InO(OH) [Pmn21] | r2SCAN (remark: signs depend on the cell's orientation) | piezoelectric charge coefficient d15 -3.8 pC/N | piezoelectric charge coefficient d24 2.5 pC/N | piezoelectric charge coefficient d31 -1.4 pC/N | piezoelectric charge coefficient d32 1.1 pC/N | piezoelectric charge coefficient d33 5.0 pC/N
monoclinic InNa$_{5}$F$_{8}$ [C2/m, monoclinic], on the lattice of Ag5InF8 | PBEsol | computed energy band gap 4.50 eV